Q: What does r2SCAN give for zircon-type LuVO4 (I41/amd) (element: O)?
A: The surface V_O formation energy is 4.94 eV.